{"compound": "Sc3Cu2Al", "space_group": "P4/mmm", "method": "PET-OMat-S (machine-learned potential)", "unit-cell volume [Å³]": 107.8, "number of atoms in the cell": 6}
{"compound": "Ca3AlAs3", "space_group": "Pnma", "method": "r2SCAN+rVV10", "unit-cell volume [Å³]": 679.8, "number of atoms in the cell": 28, "volume per atom [Å³]": 24.28}
{"compound": "CrNi2Pd", "space_group": "P4/mmm", "method": "r²SCAN", "volume of the conventional unit cell [Å³]": 49.12, "number of atoms in the cell": 4}
{"compound": "CsNdZnTe₃", "space_group": "#63", "method": "GGA-PBE", "unit cell volume [Å³]": 944.6, "number of formula units Z": 4, "volume per atom [Å³]": 39.36}
{"compound": "La₄CuSn₈", "space_group": "#25", "method": "r²SCAN", "cell volume (13 atoms) [Å³]": 370.2}
{"compound": "SnSiO4", "space_group": "P21", "method": "SevenNet-0 (machine-learned potential)", "unit cell volume [Å³]": 199.3, "number of formula units Z": 2}
{"compound": "Pb₂ZnSSe₂", "space_group": "#44", "method": "HSE", "volume of the unit cell [Å³]": 299.1, "number of atoms in the cell": 12}
{"compound": "Cd2TeSe", "space_group": "P-4m2", "method": "r²SCAN", "unit cell volume [Å³]": 127.9, "number of atoms in the cell": 4, "volume per atom [Å³]": 31.98}
{"compound": "Bi₂Ge₃O₉", "space_group": "#176", "method": "r2SCAN0", "conventional cell volume [Å³]": 415.8, "number of atoms in the cell": 28}
{"compound": "CaNiZnSi", "space_group": "#63", "method": "r²SCAN", "volume of the conventional unit cell (Z = 4) [Å³]": 281.1}
{"compound": "MoTe₂", "space_group": "#58", "method": "PET-OMat-S (machine-learned potential)", "unit-cell volume [Å³]": 146.1, "number of atoms in the cell": 6}
{"compound": "Hg₃V₂O₈", "space_group": "#2", "method": "r2SCAN+rVV10", "unit cell volume [Å³]": 176.4, "number of atoms in the cell": 13, "volume per atom [Å³]": 13.57}